## IrPdGe2 in Pmc21
PET-OMAD-S (machine-learned potential) results
unit-cell volume (8 atoms): 124.8 Å³

## GaAlP2 in R3m
MACE-MPA-0+D3(BJ) (machine-learned potential) results
unit-cell volume (hexagonal axes, 24 atoms): 484.8 Å³

## Cs2PbCl2At2 in I4/mmm
PET-MAD-S 1.6 (machine-learned potential) results
unit-cell volume (Z = 2): 639.8 Å³

## Sc2Zr2Tl2C3 in P-3m1
r2SCAN results
unit-cell volume (Z = 1): 152.5 Å³